crystal; space group; case; theory; remark; result
HfIn; Pnma; -; DFT-PBE; doubtful: it includes the strain energy of another functional's geometry; enthalpy of formation 0.0 eV/atom
TaNbP2; Pc; -; PBE+rVV10L; doubtful: it includes the strain energy of another functional's geometry; enthalpy of formation -1.0 eV/atom
TaWCo6; P-6m2; -; DFT-PBEsol; -; "lowest zone-center optical phonon frequency (negative if imaginary) 109.4 cm^-1; phonon-induced electrical resistivity parallel to the basal plane at 300 K 17.86 μΩ-cm; phonon-limited electrical resistivity ρc at 300 K 11.03 μΩ-cm; λe-ph 0.212; 300 K electron mean free path 8.415 nm"
PbSn4SeTe4 (110); I4mm; t_film = 9.6 Å; DFT-PBE; -; valence band maximum below the vacuum level 4.4 eV
PbBi2MgTe5; P3m1; -; DFT-r2SCAN; -; net magnetic moment μ 0.0 μ_B/atom
cobaltous iodide; -; two-dimensional structure, double layer, interlayer rotation 180°, I–I eclipsed across the interface; DFT (LDA); -; "mean density of states in a window of roughly ±0.2 eV centred on EF 0.856 states/eV per atom; spin polarization around the Fermi energy 89.51 %; highest spin moment of any atom 0.847 μB"
Mg2SnTe3; Immm; -; DFT-PBE; doubtful: the gap is so narrow that the bands may be crossed or inverted; computed lowest direct band-gap energy E_dir 0.965 eV
CaYAs; Pnma; -; DFT-PBE; -; volume 27 A^3/atom
Tl3SbTe3; P1; gap: HSE06, wavelength: 589, thickness: 500; r2SCAN+rVV10; -; computed Kane energy parameter of the lowest vertical band-to-band transition 0.62 eV
ReTcO5Cl; P4/nmm; -; r2SCAN+rVV10; -; volume 15 A^3/atom
CsBaScGe2O7; P2_1/m; -; DFT-r2SCAN; -; computed band gap Eg 4.8 eV
HfTiTa2N4; P2/m; -; DFT-PBE; -; volume 11 A^3/atom
Mn3OsO6; R3; -; r2SCAN+U; -; net magnetic moment μ 1.1 μ_B/atom
Rb4I3F; Pm-3m; -; DFT-PBEsol; -; enthalpy of formation -1.8 eV/atom
ScCl3; Pm-3m; -; HSE03; -; computed lowest direct band-gap energy E_dir 4.420 eV
Mg3BPb; Pm-3m; -; DFT (LDA); -; enthalpy of formation 0.2 eV/atom